DFT results

ordered In0.8Al0.2P0.8As0.2 (#160) / r2SCAN+rVV10 / hole effective mass (harmonic mean over directions): 0.202 m_e
Ga2TaNbO8 (Cm) / r2SCAN (remark: doubtful) / hole effective mass (harmonic mean over directions): 2.559 m_e
C13H16Ru (#19), under 4 GPa pressure / vdW-DF-cx (remark: doubtful) / hole effective mass (harmonic mean over directions): 8.961 m_e
ordered BaCa2PSb0.5As0.5 (#107) / r2SCAN-L / hole effective mass (harmonic mean over directions): 1.715 m_e / formation energy referenced to the P4mm phases of BaCa2PSb and BaCa2PAs: 1.531 meV atom⁻¹
ordered Sc0.5In0.5N (#115) / TASK / hole effective mass (harmonic mean over directions): 1.202 m_e
Na2AlCoO4 (P2/m) / r2SCAN / hole effective mass (harmonic mean over directions): 3.773 m_e
InScLa2O6 (#14) / HSE06 (remark: doubtful) / hole effective mass (harmonic mean over directions): 1.232 m_e
Ga7P6Sb (#8) / PBEsol (remark: doubtful) / hole effective mass (harmonic mean over directions): 0.292 m_e
Tl3Na2RbI6 (#12) / MS2 / hole effective mass (harmonic mean over directions): 0.861 m_e
NaC9H7O7 (#2), -1.5% [001] uniaxial strain / TASK (remark: doubtful) / hole effective mass (harmonic mean over directions): 3.076 m_e
ZrAuAl (F-43m) / r2SCAN (remark: doubtful: two programs disagree under PBEsol) / hole effective mass (harmonic mean over directions): 0.302 m_e
C16H4F10N4 (#2) / r2SCAN+D3(BJ) (remark: doubtful) / hole effective mass (harmonic mean over directions): 2.705 m_e